First-principles data

Compound & Symmetry & System & Method & Remark & Result \\
\hline
TiNiPtIn & F-43m & - & r²SCAN & - & unscreened plasma energy of free electrons 3.93 eV; lowest plasmon 13.60 eV; sunlight absorbed by an opaque piece 47 %; daylight through a 10 nm film 24 %; mean interband ε2 from 800 to 2500 nm 29 \\
alpha-PbO2-type zinc(II) fluoride & - & (011) surface, F-terminated, with Zn beneath & r²SCAN & - & tensile surface stress averaged over directions 0.2 N/m \\
CuCoCl$_{3}$Br & P1 & - & PBEsol & - & volume 25.0 Å³/atom \\
interfacial Al_Ge or Al_Si defect in the Si$_{0.5}$Ge$_{0.5}$/Si(111) heterostructure & - & areal density 1.95 × 10¹⁴ cm⁻² & HSE06 & the alloy is an ordered stand-in & energy relative to the main interface site (in place of Si, in the interior of Si) 0.34 eV; energy relative to the main interface site (in place of Si, in the second atomic layer of Si0.5Ge0.5) 0.00 eV; energy relative to the main interface site (in place of Si, in the interior of Si0.5Ge0.5) -0.03 eV \\
Cs$_{2}$TlPu$_{3}$O$_{12}$ & C2/m & - & HSE06 & - & computed least direct gap 2.19 eV \\
CrPt$_{4}$ & P$\bar{1}$ & -3.6% (100) biaxial strain & MACE-MPA-0 (machine-learned potential) & - & volume 14.7 Å³/atom \\
CoAuO$_{2}$ & P6$_{3}$/mmc & T = 300 K & r2SCAN+U & - & cubic forces at classical thermal displacements percent of harmonic 14; four phonon percent of heat carrying phonons scattering 9; tunnelling percent of conductivity 0.00 \\
Sc6IrAg5 & Immm & - & r²SCAN & - & volume 19.3 Å³/atom \\
As2Se2S & C2/m & - & HSE06 + SOC & - & undoped carriers of each sign (600 K) 1.8e+15 per cm³; undoped carriers of each sign (900 K) 1.3e+17 per cm³ \\
NaLiH$_{2}$Se$_{2}$ & Pnn2 & - & r²SCAN & - & volume 22.2 Å³/atom \\
Ni$_{5}$GaAl$_{2}$ & Cmmm & - & r²SCAN & - & shear modulus 83.5 GPa; Young's modulus 218 GPa; Poisson ratio 0.31; density 7.61 g/cm³; hydrostatic bulk modulus 189 GPa; universal anisotropy index 1.1 \\
Cd$_{7}$Se$_{6}$Te & R3m & - & Stillinger-Weber (force field) & - & shear modulus (Hill average) 28.50 GPa; Young's modulus (Hill average) 72.08 GPa; elastic constant C11 90.20 GPa; elastic constant C12 31.95 GPa; elastic constant C13 29.61 GPa; elastic constant C33 96.64 GPa \\
tetragonal Zr$_{3}$Te(100) deposited on rock-salt magnesium oxide (100) & - & - & r2SCAN+rVV10 & - & shortest distance across 2.22 Å \\
SrNiZn3 & Cmcm & - & r²SCAN & - & absorption of a small sphere in water (400 to 700 nm) 18 μm²/μm³; absorption of a small sphere in water (700 to 1350 nm) 5.2 μm²/μm³ \\
GeIrS4 & C2/m & - & r2SCAN+rVV10 & - & nearest neighbours (Ir–S) 2.33 Å; nearest neighbours (Ge–S) 2.38 Å \\
zinc-blende InP & F-43m & N on P's site next to O on P's site & r²SCAN & - & lowest energy found relative to the nearest pair (charge +1, 5.91 Å apart) 0.00 eV \\
TiZnRb2S4 & Fddd, No. 70 & - & r2SCAN+rVV10 & - & computed least direct gap 2.64 eV \\
C$_{8}$H$_{10}$Cd$_{2}$N$_{4}$O$_{10}$S & P$\bar{1}$ & - & r2SCAN+rVV10 & - & energy above hull 131 meV/atom; cohesive energy 4.71 eV/atom; density 2.62 g/cm³ \\
Sr2HfBiO6 & P21/c & - & r²SCAN & doubtful: it includes the strain energy of another functional's geometry & energy of formation -2.83 eV/atom \\
a-Si$_{0.725}$C$_{0.275}$:H (9 at.% H, density 2.205 g/cm³) & - & - & r2SCAN+rVV10 & a learned potential made the glass & Young's modulus 121 GPa; mean bond length 2.133 Å; formation energy 0.258 eV/atom; pressure -5.1 GPa \\
Na$_{3}$Fe(BO$_{3}$)(PO$_{4}$) & P2$_{1}$/m & - & r2SCAN+U & - & nearest neighbours (B–O) 1.34 Å; nearest neighbours (P–O) 1.53 Å; nearest neighbours (Fe–O) 1.97 Å; nearest neighbours (Na–O) 2.22 Å \\
CsBe$_{4}$As$_{3}$ & P4/mmm & under uniaxial strain of -3% in the [001] direction & B3PW91 & - & computed smallest direct gap 1.729 eV \\
In$_{5}$AlN$_{3}$Sb$_{3}$ & Amm2 & - & HSE06 & doubtful: it includes the strain energy of another functional's geometry & energy of formation 0.41 eV/atom \\
Ca$_{3}$SnBr$_{8}$ & R$\bar{3}$m & - & r2SCAN+rVV10 & - & energy of formation -1.92 eV/atom \\